We ran r²SCAN on RbKSc2Sb2O (I4mm, no. 107) and found that its cell volume per atom is 27.4 Å³/atom.
When InAlAs2 (R3m, no. 160) is calculated with r²SCAN+rVV10 and r²SCAN, the average LO phonon energy is 34 meV.
We ran r²SCAN on the (0001) surface of MnTi6C3O6 (P-31m) and found that its surface energy per unit area is 0.75 J/m^2.
We ran r²SCAN on LiLaPdGe2 (I-4m2, no. 119) and found that its color coordinate L* is 71, its CIE a* is 1, its CIE 1976 b* coordinate is 0.00 and its C* value in CIELAB color space is 1.
When Ac2N2Se (C2/c) is calculated with r²SCAN, the effective mass of electrons is 0.43 mₑ.
We ran r²SCAN+rVV10 on Hg30Be8SnTcSe40 (P1, no. 1) and found that its ρ is 7.56 g cm⁻³, its energy above the convex hull of competing phases is 75 meV per atom and its cohesion energy is 2.48 eV per atom.
When WPt3 (Pm-3m, no. 221) (on the lattice of WNi3) is calculated with HISS, the lowest zone-centre optic mode frequency (negative when imaginary) is 202.4 cm^-1.
When amorphous zirconium-boron alloy (80 at.% Zr and 20 at.% B) is calculated with r²SCAN (remark: a learned potential made the glass; not converged), the Seebeck coefficient (300 K) is 0.4 μV/K.
When NbMnP (Pnma, no. 62) is calculated with PBEsol+DMFT at 600 K with a fixed double counting, paramagnetic, the DMFT bandgap E_g in the PM phase is 0.0 eV, the DMFT mass enhancement is 3.14, the DMFT Sommerfeld coefficient per mole of formula units is 39.9 mJ/(mol K²), the max. local √⟨m_z²⟩ (DMFT) is 2.35 Bohr magnetons and the largest screened local moment along one axis from paramagnetic DMFT is 1.44 Bohr magnetons.
We ran r²SCAN+rVV10 with HSE06 band edges on Sn at the As position (Sn_As) in Ba2AsSe3Br (Pnma, no. 62) (in the growth that favours it most) and found that its formation energy E_f of the defect with charge +1 for a Fermi level at the top of the valence band is 0.53 eV, its formation energy E_f of the defect with charge 0 for a Fermi level at the top of the valence band is 1.11 eV and its formation energy E_f of the defect with charge -1 for a Fermi level at the top of the valence band is 1.97 eV.
We ran r²SCAN + SOC on BiZnInF6 (P312) and found that its valence-band spin-splitting energy is 0.00 meV and its conduction-electron spin splitting is 1000 meV.
When Mg2YAs2 (P-3m1, no. 164) is calculated with LDA, the cell volume per atom is 21.1 Å³/atom.
We ran r²SCAN+rVV10 on SrInI2Br (Cmcm) and found that its hull distance is 56 meV per atom, its cohesion energy is 3.28 eV per atom, its ρ is 4.53 g cm⁻³ and its formation energy with SOC is -1.466 eV per atom.
When the (001) surface of VCoNiRh (Pmmm) (ending in CoNi over VRh) is calculated with r²SCAN, the WF is 4.34 eV.
When gamma-TiCu (+2.4% biaxial strain in the (100) plane) is calculated with PBEsol, the lowest zone-centre optic mode frequency (negative when imaginary) is 176.9 cm^-1.
We ran r²SCAN on KCrTeO6 (P312, no. 149) and found that its magnetic moment is 0.00 μB/atom.